Computed values

tetragonal SrPt$_{2}$B$_{2}$C [I4/mmm, No. 139]; r2SCAN with the coupling to phonons; electronic specific heat coefficient γ calculated with r2SCAN 2.26 mJ/(mol K²)
Zr6ON2 [Pnnm]; r2SCAN with the coupling to phonons; electronic specific heat coefficient γ calculated with r2SCAN 23.11 mJ/(mol K²)
Ag3Al [R3]; r2SCAN with the coupling to phonons; electronic specific heat coefficient γ calculated with r2SCAN 1.71 mJ/(mol K²)
ScTi6B4N5 [R3m]; r2SCAN with the coupling to phonons; electronic specific heat coefficient γ calculated with r2SCAN 16.54 mJ/(mol K²)
trigonal LiB$_{2}$C$_{2}$ [P$\bar{3}$m1, No. 164]; r2SCAN with the coupling to phonons; electronic specific heat coefficient γ calculated with r2SCAN 6.04 mJ/(mol K²)
monoclinic NiCu$_{4}$Al$_{5}$ [C2/m, No. 12]; r2SCAN with the coupling to phonons; electronic specific heat coefficient γ calculated with r2SCAN 6.71 mJ/(mol K²)
monoclinic Ni$_{3}$PtSi$_{4}$ [P2$_{1}$/m, No. 11]; r2SCAN with the coupling to phonons; electronic specific heat coefficient γ calculated with r2SCAN 6.59 mJ/(mol K²)
monoclinic La$_{2}$NiZn [P2$_{1}$/m, No. 11]; r2SCAN with the coupling to phonons; electronic specific heat coefficient γ calculated with r2SCAN 10.89 mJ/(mol K²)
tetragonal MgPdAs [I4/mmm, No. 139]; r2SCAN with the coupling to phonons; electronic specific heat coefficient γ calculated with r2SCAN 2.01 mJ/(mol K²)
HfTeS [P-3m1]; r2SCAN with the coupling to phonons; electronic specific heat coefficient γ calculated with r2SCAN 1.70 mJ/(mol K²)
cubic ScZr$_{6}$NbN$_{8}$ [Fm$\bar{3}$m, No. 225]; r2SCAN with the coupling to phonons; electronic specific heat coefficient γ calculated with r2SCAN 25.54 mJ/(mol K²)
tetragonal Ba$_{2}$In$_{7}$Ge [P$\bar{4}$m2, No. 115]; r2SCAN with the coupling to phonons; electronic specific heat coefficient γ calculated with r2SCAN 8.56 mJ/(mol K²)